We ran DFT-PBEsol on AuPd₂In intermetallic in P3m1, no. 156 and found that its cell volume is 67.34 Å³, its number of atoms in the cell is 4 and its volume per atom is 16.83 Å³.
When 4H-SnS2 in P63mc is calculated with DFT (LDA), the cell volume (6 atoms) is 130.6 Å³.
When Ru₂Cu₃ intermetallic in I4/mmm, no. 139 is calculated with SevenNet-l3i5 (machine-learned potential), the conventional cell volume (Z = 2) is 127.8 Å³.
We ran DFT-PBEsol on the platinum cobalt silicide PtCo₃Si₄ in R3, no. 146 and found that its unit cell volume (hexagonal axes, Z = 3) is 275.3 Å³ and its volume per atom is 11.47 Å³.
We ran DFT-r2SCAN on BaGd₂Si₃O₁₀ in P2₁/m, no. 11 and found that its unit-cell volume is 444.5 Å³ and its number of formula units Z is 2.
When ZrAgAl intermetallic in Imma, no. 74 is calculated with EAM (force field), the volume of the unit cell is 223.3 Å³ and the number of atoms in the cell is 12.
When the lead cadmium sulfide PbCd₅S₆ in R3, no. 146 is calculated with DFT-HSE06, the volume of the unit cell (hexagonal axes) is 968.3 Å³, the number of formula units Z is 3 and the volume per atom is 26.90 Å³.
We ran DFT-PBEsol on rock salt SrTe and found that its unit cell volume is 289.5 Å³ and its number of formula units Z is 4.
When the gallium aluminum phosphide Ga₂AlP₃ in I4̄m2, no. 119 is calculated with GFN1-xTB (tight binding), the unit cell volume (12 atoms) is 265.2 Å³.
We ran DFT-r2SCAN on the sodium palladium fluoride Na₂PdF₆ in P321, no. 150 and found that its unit cell volume (Z = 3) is 377.5 Å³.
When PbAlSiH in P3m1, no. 156 is calculated with vdW-DF-cx, the cell volume is 74.51 Å³ and the number of atoms in the cell is 4.
We ran PET-MAD-S 1.6 (machine-learned potential) on SrCaSnZrO₆ in F4̄3m, no. 216 and found that its unit cell volume (40 atoms) is 544.9 Å³.
When the nickel boride Ni₅B₂ in C2/c, no. 15 is calculated with DFT-r2SCAN, the conventional cell volume is 253.4 Å³, the number of atoms in the cell is 28 and the volume per atom is 9.050 Å³.
When the sodium silver lead fluoride Na₄Ag₃PbF₁₂ in Im3̄, no. 204 is calculated with DFT-r2SCAN, the unit cell volume (40 atoms) is 545.2 Å³ and the volume per atom is 13.63 Å³.
We ran TPSS on the titanium molybdenum nitride TiMoN₂ in P312, no. 149 and found that its unit-cell volume is 118.5 Å³ and its number of atoms in the cell is 12.
We ran DFT-r2SCAN on Hf3Ni2Si3 in Cmcm and found that its conventional cell volume is 481.9 Å³ and its number of atoms in the cell is 32.